Calculated properties

Calculations on Li₅OBr₃ [Pmm2, no. 25] with PBE yield a unit cell volume (Z = 1) of 162.9 Å³.
With OFR2, we obtain for TaNb₂WP₄ [Pmm2, no. 25] a cell volume (Z = 1) of 122.7 Å³ and a volume per atom of 15.34 Å³.
With PET-OMat-S (machine-learned potential), we obtain for α-PbO2-type tin dioxide [Pbcn, no. 60] a cell volume (12 atoms) of 148.5 Å³ and a volume per atom of 12.37 Å³.
Calculations on MoTaW4 [Cmmm] with optB88-vdW yield a unit cell volume (12 atoms) of 195.7 Å³ and a volume per atom of 16.31 Å³.
Calculations on CaPd₂P₂ [I4/mmm, no. 139] with LDA yield a volume of the unit cell (Z = 2) of 159.2 Å³.
Calculations on TiO2 [P-3m1] with r2SCAN+rVV10 yield a conventional cell volume (Z = 1) of 34.53 Å³.
With HSE06, we obtain for BeTlCl₃ [C2/m, no. 12] a cell volume V (20 atoms) of 546.3 Å³ and a volume per atom of 27.32 Å³.
With r²SCAN, we obtain for TiTa₂Fe₈Al [P3m1, no. 156] a unit cell volume (Z = 1) of 157.9 Å³.
With vdW-DF-cx, we obtain for delafossite CuInO2 [R-3m] a cell volume (hexagonal axes, Z = 3) of 164.8 Å³.
Calculations on TbBe₂Si₂ [I4/mmm, no. 139] with r²SCAN yield a conventional cell volume of 147.8 Å³ and a number of atoms in the cell of 10.
With PET-OMat-S (machine-learned potential), we obtain for W₃MoO₁₂ [Cm, no. 8] a unit cell volume of 459.8 Å³ and a number of formula units Z of 2.
With HSE06, we obtain for Bi₁₆O₁₆(SO₃)₇(SeO₃) [P1, no. 1] a cell volume of 929.9 Å³ and a number of formula units Z of 1.
With MS2, we obtain for Ca₃ZnAg₂ [P4/mmm, no. 123] a volume of the conventional unit cell of 148.9 Å³, a number of formula units Z of 1 and a volume per atom of 24.82 Å³.
Calculations on Zn₂GeTe₄ [I-42m, no. 121] with HSE06 yield a unit cell volume (14 atoms) of 438.8 Å³.
With r2SCAN+rVV10, we obtain for TlInGaI₃ [P2₁/m, no. 11] a unit cell volume of 427.1 Å³, a number of atoms in the cell of 12 and a volume per atom of 35.59 Å³.
Calculations on HfZr₂TiO₈ [Pm, no. 6] with PBEsol yield a volume of the conventional unit cell of 236.9 Å³ and a number of formula units Z of 1.
With r²SCAN, we obtain for RbAgO₂ [Cmcm, no. 63] a conventional cell volume of 338.7 Å³ and a number of formula units Z of 4.
Calculations on LaZn2Ge2 [C2/m] with MACE-MPA-0 (machine-learned potential) yield a conventional cell volume (10 atoms) of 201.5 Å³.
Calculations on Ga6AlSb7 [Imm2] with LDA yield a unit-cell volume of 780.4 Å³ and a number of atoms in the cell of 28.
With r²SCAN, we obtain for gallium phosphide [P4₂/mnm, no. 136] a cell volume V (8 atoms) of 170.7 Å³ and a volume per atom of 21.34 Å³.
Calculations on BiSbO4 [Cmmm] with SCAN yield a cell volume (Z = 2) of 170.5 Å³.
Calculations on Hf6InPb [P-6m2] with TM yield a cell volume (8 atoms) of 171.4 Å³ and a volume per atom of 21.42 Å³.
With r²SCAN, we obtain for molybdenum(VI) oxide [P2₁3, no. 198] a unit-cell volume (Z = 4) of 205.1 Å³ and a volume per atom of 12.82 Å³.
With PBE, we obtain for rock-salt ScSb [Fm-3m] a volume of the conventional unit cell of 203.5 Å³, a number of formula units Z of 4 and a volume per atom of 25.43 Å³.
Calculations on Cs₂SrP₂O₇ [C2/c, no. 15] with r2SCAN+rVV10 yield a volume of the unit cell of 816.0 Å³, a number of atoms in the cell of 48 and a volume per atom of 17.00 Å³.
Calculations on LaRhSiN [P4/nmm] with r²SCAN yield a unit-cell volume of 131.5 Å³ and a number of formula units Z of 2.
With r2SCAN+U, we obtain for Mn₂SiO₅ [Pnnm, no. 58] a unit cell volume of 389.4 Å³ and a number of formula units Z of 4.
Calculations on MgSeO4 [Pmn21] with r²SCAN yield a volume of the unit cell of 140.5 Å³ and a number of formula units Z of 2.
Calculations on PbSi₄C₃Ge₂ [Imm2, no. 44] with rev-vdW-DF2 yield a volume of the unit cell of 325.7 Å³, a number of atoms in the cell of 20 and a volume per atom of 16.29 Å³.
Calculations on KAgMgSnO₄ [P2₁/c, no. 14] with HSEsol yield a conventional cell volume (Z = 4) of 417.3 Å³.
With SevenNet-0 (machine-learned potential), we obtain for VAg3Au [Cmcm] (remark: not the ground state) a unit cell volume of 340.9 Å³, a number of atoms in the cell of 20 and a volume per atom of 17.04 Å³.
With PBEsol, we obtain for Pt₂NiAl₃ [P-4m2, no. 115] a cell volume (Z = 1) of 98.14 Å³.